Simulation summary

AlAu12Cu3 (P4/mmm) was studied in DFT (r2SCAN), where its zz component of the Al electric-field-gradient tensor in its principal axis system equals -0.07 ×10²¹ V/m², its η of the EFG at Al equals 0.00, its magnitude of e²qQ/h at the Al site equals 0.236 MHz and its highest ν_NQR(Al) equals 0.071 MHz.

ordered Mg0.75Hg0.25Cl2 (R-3m) was studied in r2SCAN+rVV10, where its zz component of the Mg electric-field-gradient tensor in its principal axis system equals 0.37 ×10²¹ V/m², its η of the EFG at Mg equals 0.83, its magnitude of e²qQ/h at the Mg site equals 1.76 MHz and its highest ν_NQR(Mg) equals 0.479 MHz.

Ag2BaGeSn (P4/nmm) was studied in DFT (r2SCAN), where its zz component of the Ba electric-field-gradient tensor in its principal axis system equals 3.09 ×10²¹ V/m², its η of the EFG at Ba equals 0.00, its magnitude of e²qQ/h at the Ba site equals 17.6 MHz, its highest ν_NQR(Ba) equals 8.81 MHz, its zz component of the Sn electric-field-gradient tensor in its principal axis system equals -16.1 ×10²¹ V/m² and its η of the EFG at Sn equals 0.00.

Within DFT (r2SCAN), BaAgIn2 (Cmcm) is found to have a zz component of the In electric-field-gradient tensor in its principal axis system of 6.84 ×10²¹ V/m², a η of the EFG at In of 0.80, a magnitude of e²qQ/h at the In site of 128 MHz and a highest ν_NQR(In) of 20.1 MHz.

Within r2SCAN+rVV10, BaBr6LaNa (P-31c) is found to have a zz component of the Br electric-field-gradient tensor in its principal axis system of 6.45 ×10²¹ V/m², a η of the EFG at Br of 0.89, a magnitude of e²qQ/h at the Br site of 48.2 MHz and a highest ν_NQR(Br) of 27.1 MHz.

Within DFT (r2SCAN), scheelite-type CaO4W is found to have a zz component of the O electric-field-gradient tensor in its principal axis system of 2.41 ×10²¹ V/m², a η of the EFG at O of 0.46, a magnitude of e²qQ/h at the O site of 1.49 MHz and a highest ν_NQR(O) of 0.432 MHz.

Within DFT (r2SCAN), Co3TaZn2 (Cmmm) is found to have a zz component of the Ta electric-field-gradient tensor in its principal axis system of 6.75 ×10²¹ V/m², a η of the EFG at Ta of 0.23, a magnitude of e²qQ/h at the Ta site of 518 MHz and a highest ν_NQR(Ta) of 110 MHz.

InMg2Sn2 (P4/mbm) was studied in DFT (r2SCAN), where its zz component of the Mg electric-field-gradient tensor in its principal axis system equals 0.77 ×10²¹ V/m², its η of the EFG at Mg equals 0.31, its magnitude of e²qQ/h at the Mg site equals 3.71 MHz, its highest ν_NQR(Mg) equals 1.09 MHz, its zz component of the In electric-field-gradient tensor in its principal axis system equals -10.9 ×10²¹ V/m² and its η of the EFG at In equals 0.00.

Within DFT (r2SCAN), AlCaNi (Pbcm) is found to have a zz component of the Ca electric-field-gradient tensor in its principal axis system of -2.92 ×10²¹ V/m², a η of the EFG at Ca of 0.20, a magnitude of e²qQ/h at the Ca site of 2.88 MHz, a highest ν_NQR(Ca) of 0.615 MHz, a zz component of the Ni electric-field-gradient tensor in its principal axis system of -2.14 ×10²¹ V/m² and a η of the EFG at Ni of 0.64.

YSc3Au4 (R-3m) was studied in DFT (r2SCAN), where its zz component of the Y electric-field-gradient tensor in its principal axis system equals -2.45 ×10²¹ V/m² and its η of the EFG at Y equals 0.00.

CCoPdSc2 (P4/mmm) was studied in DFT (r2SCAN), where its zz component of the C electric-field-gradient tensor in its principal axis system equals -2.26 ×10²¹ V/m² and its η of the EFG at C equals 0.00.

CoFe2O12P3 (R-3c) was studied in r2SCAN+U, where its zz component of the Co electric-field-gradient tensor in its principal axis system equals -20.9 ×10²¹ V/m², its η of the EFG at Co equals 0.05, its magnitude of e²qQ/h at the Co site equals 213 MHz, its highest ν_NQR(Co) equals 45.5 MHz, its zz component of the Fe electric-field-gradient tensor in its principal axis system equals 2.24 ×10²¹ V/m² and its η of the EFG at Fe equals 0.02.